Simulation summary

Compound; Space group; experiment; Theory; Result
cubic MnSnF6; Fm-3m, #225; -; r2SCAN+U; "magnetic transition temperature (MFA) 14 K; Weiss temperature -43 K; magnon energy bandwidth 3.0 meV; maximum magnon velocity 1.8 km/s"
cubic Nb6PtSn; Pm-3, #200; -; r2SCAN meta-GGA; "magnetic transition temperature (MFA) 43 K; magnon energy bandwidth 266 meV"
tetragonal Ti3Cu2Ga; P4/mmm, #123; -; r2SCAN meta-GGA; "magnetic transition temperature (MFA) 278 K; magnon energy bandwidth 424 meV"
triclinic Fe4O3F5; P-1, #2; -; r2SCAN+U; "magnetic transition temperature (MFA) 709 K; Weiss temperature -829 K"
orthorhombic ZrCoZn2; Cmcm, #63; -; r2SCAN meta-GGA; "magnetic transition temperature (MFA) 247 K; maximum magnon velocity 44 km/s"
triclinic AgBi2Cl8; P-1, #2; -; r2SCAN+rVV10; "magnetic transition temperature (MFA) 96 K; Weiss temperature -94 K; magnon energy bandwidth 50 meV; maximum magnon velocity 51 km/s; spin-wave velocity along the slowest direction 1.8 km/s"
trigonal CsLiFe2I8; P-3, #147; -; r2SCAN+U+rVV10; "magnetic transition temperature (MFA) 30 K; Weiss temperature -91 K"
monoclinic TlFeS2; C2/m, #12; -; r2SCAN meta-GGA; "magnetic transition temperature (MFA) 2140 K; Weiss temperature -2520 K; magnon energy bandwidth 258 meV; maximum magnon velocity 100 km/s; spin-wave velocity along the slowest direction 12 km/s"
tetragonal YCr4Al8; I4/mmm, #139; -; r2SCAN meta-GGA; "magnetic transition temperature (MFA) 2820 K; Weiss temperature -1570 K; magnon energy bandwidth 603 meV"
VIrP; Pnma; -; r2SCAN meta-GGA; "magnetic transition temperature (MFA) 943 K; Weiss temperature -774 K; magnon energy bandwidth 288 meV"
hexagonal Zr6CoAl2; P-62m, #189; -; r2SCAN meta-GGA; "magnetic transition temperature (MFA) 23 K; Weiss temperature 23 K"
triclinic Cr2O5; P-1, #2; Cr2O5 (phase not stated): Curie-Weiss temperature = -140 K; r2SCAN meta-GGA; "magnetic transition temperature (MFA) 265 K; Weiss temperature -102 K; magnon energy bandwidth 201 meV; maximum magnon velocity 39 km/s; spin-wave velocity along the slowest direction 11 km/s"
rhombohedral LaNi2Pt; R-3m, #166; -; r2SCAN meta-GGA; "magnetic transition temperature (MFA) 77 K; Weiss temperature 77 K; magnon energy bandwidth 250 meV"
tetragonal Mg3MnO4; I4/mmm, #139; -; r2SCAN meta-GGA; "magnetic transition temperature (MFA) 276 K; Weiss temperature -281 K; maximum magnon velocity 13 km/s"
orthorhombic CsVOF3; Pbam, #55; -; r2SCAN+U; "magnetic transition temperature (MFA) 30 K; Weiss temperature -27 K; magnon energy bandwidth 17 meV; maximum magnon velocity 8.7 km/s"
rhombohedral Zr2V3Fe; R-3m, #166; -; r2SCAN meta-GGA; "magnetic transition temperature (MFA) 498 K; Weiss temperature -1040 K"
tetragonal Sr2RuNbO6; P4/mmm, #123; -; r2SCAN meta-GGA; "magnetic transition temperature (MFA) 682 K; Weiss temperature 680 K"
orthorhombic RbKFe4S6; Amm2, #38; -; r2SCAN meta-GGA; "magnetic transition temperature (MFA) 1910 K; Weiss temperature -1570 K"
triclinic OsTe2Cl12; P-1, #2; -; r2SCAN+rVV10; "magnetic transition temperature (MFA) 9.3 K; Weiss temperature 1.1 K; magnon energy bandwidth 3.7 meV; maximum magnon velocity 1.7 km/s"
CaCu3Ir4O12; Im-3; -; r2SCAN meta-GGA; "magnetic transition temperature (MFA) 129 K; Weiss temperature 66 K; magnon energy bandwidth 296 meV"
tetragonal YbCr4Al8; I4/mmm, #139; -; r2SCAN meta-GGA; magnetic transition temperature (MFA) 2610 K
rhombohedral Ba4NiOs2O12; R-3m, #166; -; r2SCAN meta-GGA; "magnetic transition temperature (MFA) 331 K; Weiss temperature 164 K; magnon energy bandwidth 328 meV"
orthorhombic BaSrMnS3; Pnma, #62; -; r2SCAN meta-GGA; "magnetic transition temperature (MFA) 197 K; Weiss temperature -245 K"
triclinic Ca2Cu(SeO2Cl)2(SeO3)2; P-1, #2; -; r2SCAN+U; "magnetic transition temperature (MFA) 11 K; Weiss temperature -11 K; magnon energy bandwidth 5.5 meV; maximum magnon velocity 4.4 km/s"
monoclinic MnTi(PO4)2; P21/m, #11; -; r2SCAN+U; "magnetic transition temperature (MFA) 8.2 K; Weiss temperature -7.9 K; magnon energy bandwidth 0.88 meV; maximum magnon velocity 0.79 km/s"
tetragonal La5Co2Ni; I4/mcm, #140; -; r2SCAN meta-GGA; "magnetic transition temperature (MFA) 896 K; Weiss temperature 549 K"
tetragonal Sc5CoRu4; P4/mmm, #123; -; r2SCAN meta-GGA; "magnetic transition temperature (MFA) 600 K; Weiss temperature 600 K"
tetragonal ScCr4Al8; I4/mmm, #139; -; r2SCAN meta-GGA; "magnetic transition temperature (MFA) 2720 K; Weiss temperature -1410 K; magnon energy bandwidth 612 meV; maximum magnon velocity 140 km/s"